HSE06 hybrid DFT gives Sc2Ge2Se5 (Cm) a volume of the unit cell of 428.9 Å³, a number of formula units Z of 2 and a volume per atom of 23.83 Å³.